Computed values

Q: What does r²SCAN+rVV10 give for Tl₂Hg₂PtBr₈ (C2/m, No. 12)?
A: The distance between the nearest platinum and bromine atoms is 2.44 Å, the distance between the nearest mercury and bromine atoms is 2.47 Å and the distance between the nearest thallium and bromine atoms is 3.36 Å.

Task: estimate the r²SCAN+U result for copper(II) hexafluorotitanate (CuTiF₆) (I4/mmm, No. 139).
Answer: distance between the nearest titanium and fluorine atoms 1.86 Å and distance between the nearest copper and fluorine atoms 1.89 Å

Q: What does r2SCAN give for Fe₂Ga₃ (P3̄m1, No. 164)?
A: The distance between the nearest iron and gallium atoms is 2.42 Å.

Task: estimate the r2SCAN result for Sr5O4 (I4/m).
Answer: distance between the nearest strontium and oxygen atoms 2.53 Å

Q: What does r2SCAN give for Li₆BeZrF₁₂ (I4₁/amd, No. 141)?
A: The distance between the nearest beryllium and fluorine atoms is 1.57 Å, the distance between the nearest lithium and fluorine atoms is 1.81 Å and the distance between the nearest zirconium and fluorine atoms is 2.07 Å.

Task: estimate the r2SCAN result for Sr₂Hg(BO₃)₂ (C2/m, No. 12).
Answer: distance between the nearest boron and oxygen atoms 1.35 Å, distance between the nearest mercury and oxygen atoms 2.28 Å and distance between the nearest strontium and oxygen atoms 2.60 Å

Q: What does r2SCAN give for Ti4Nb2Sn3C3 (C2/c)?
A: The distance between the nearest titanium and carbon atoms is 2.13 Å, the distance between the nearest niobium and carbon atoms is 2.15 Å and the distance between the nearest titanium and tin atoms is 2.95 Å.

Q: What does r²SCAN+U give for Sr₄MnFe₃O₁₂ (Im3̄m, No. 229)?
A: The distance between the nearest iron and oxygen atoms is 1.92 Å, the distance between the nearest manganese and oxygen atoms is 1.92 Å and the distance between the nearest strontium and oxygen atoms is 2.72 Å.

Q: What does r²SCAN+rVV10 give for Ge₄Te₉ (Pca2₁, No. 29)?
A: The distance between the nearest germanium and tellurium atoms is 2.57 Å.

Q: What does r2SCAN give for K₂RaTa₂O₇ (I4/mmm, No. 139)?
A: The distance between the nearest tantalum and oxygen atoms is 1.83 Å, the distance between the nearest potassium and oxygen atoms is 2.72 Å and the distance between the nearest radium and oxygen atoms is 2.85 Å.

Q: What does r2SCAN give for Ca₃Zn₈In (R3m, No. 160)?
A: The first-neighbor distance r(Zn–Zn) is 2.68 Å, the distance between the nearest zinc and indium atoms is 3.12 Å and the distance between the nearest calcium and zinc atoms is 3.14 Å.

Q: What does r2SCAN give for HoLu₂N₃ (P3̄m1, No. 164)?
A: The distance between the nearest lutetium and nitrogen atoms is 2.38 Å and the distance between the nearest holmium and nitrogen atoms is 2.41 Å.

Q: What does r²SCAN+rVV10 give for Rb₂KEuI₆ (C2/m, No. 12)?
A: The distance between the nearest europium and iodine atoms is 3.09 Å, the distance between the nearest potassium and iodine atoms is 3.40 Å and the distance between the nearest rubidium and iodine atoms is 3.65 Å.

Q: What does r²SCAN+U+rVV10 give for (NH₄)₂CrCl₅·H₂O (Pnma, No. 62)?
A: The distance between the nearest hydrogen and oxygen atoms is 0.98 Å, the distance between the nearest nitrogen and hydrogen atoms is 1.03 Å, the distance between the nearest chromium and oxygen atoms is 2.03 Å, the distance between the nearest hydrogen and chlorine atoms is 2.19 Å and the distance between the nearest chromium and chlorine atoms is 2.33 Å.

Q: What does r2SCAN give for SrMg₉Zn₃ (C2/m, No. 12)?
A: The distance between the nearest magnesium and zinc atoms is 2.81 Å, the first-neighbor distance r(Zn–Zn) is 2.81 Å and the distance between the nearest strontium and magnesium atoms is 3.53 Å.

Q: What does r2SCAN give for YZr₅N₄ (C2/m, No. 12)?
A: The distance between the nearest zirconium and nitrogen atoms is 2.24 Å and the distance between the nearest yttrium and nitrogen atoms is 2.34 Å.